crystal  symmetry  system  theory  remark  result
La6PtAs2  P-62m  -  r2SCAN+rVV10  -  formation energy -1.0 eV per atom
germanium telluride  Pnma  -  r2SCAN+D4  -  exfoliation energy 21.5 meV/Å²; exfoliation energy without the dispersion term 9.72 meV/Å²
Ca7Pd2Ag2  Imm2  -  r²SCAN  -  resistivity times mean free path along worst axis 25.6 ×10⁻¹⁶ Ω m²
CaScHf2N4  Imma  -  r²SCAN  -  permittivity at 633 nm (ε1) 1.2; permittivity at 633 nm (ε2) 0.57
Y2Zn5Si  Cmcm  -  r²SCAN  -  absorption of a small sphere in water (400 to 700 nm) 14 μm²/μm³; absorption of a small sphere in water (700 to 1350 nm) 5.3 μm²/μm³
PtNi5  P-6m2  biaxially strained by +1.5% in the (0001) plane  PBEsol  without LO-TO splitting  highest zone-center phonon frequency 293 cm⁻¹
iridium diphosphide  P2_1/c  As substituting for P, 4e (0.34, 0.62, 0.13), under optimal growth conditions for forming this defect  r2SCAN with HSE06 band edges  -  formation energy with Fermi level at valence band top (charge 0) 0.14 eV; formation energy with Fermi level at valence band top (charge -2) 3.44 eV
Cu(111)–single-layer PbI2 interface  -  -  r2SCAN+rVV10  -  unrelaxed work of separation 0.417 J/m²; spacing 2.837 Å; work function of the contact 4.940 eV; change of vacuum level on adding the sheet -0.956 eV
YHfPt6  P4/mmm  -  r²SCAN  -  calculated band gap 0.0 eV
Ho6Ni2Sn  Immm  -  r²SCAN  -  plasma frequency 1.66 eV; rms Fermi velocity 1.78 ×10⁵ m/s; resistivity times mean free path 34.8 ×10⁻¹⁶ Ω m²; lowest plasma frequency 1.52 eV; highest plasma frequency 1.73 eV; resistivity times mean free path along best axis 30.2 ×10⁻¹⁶ Ω m²
Cu4In3AlSe8  P1  -  r²SCAN  -  hole mass (at 25° from [1−10]) 0.83 m_e; hole mass (at 13° from a) 0.93 m_e; hole mass (at 12° from [1−1−1]) 0.98 m_e
CuZn2AlS4 (101)  I-42m  -  r²SCAN  -  surface energy 0.6 J/m²